Computed values

PBEsol run on TiTaCo6 [P-6m2] finished: volume = 11.3 Å³ per atom
r2SCAN run on LaPd4Sb12 [Im-3] finished: volume = 25.8 Å³ per atom